According to r²SCAN+U, LiVPO4 (space group Cmcm) has a volume of the conventional unit cell (28 atoms) of 282.5 Å³ and a volume per atom of 10.09 Å³.
According to DFT (LDA), MgGeP2O8 (space group C2/m) has a unit cell volume of 244.8 Å³ and a number of formula units Z of 2.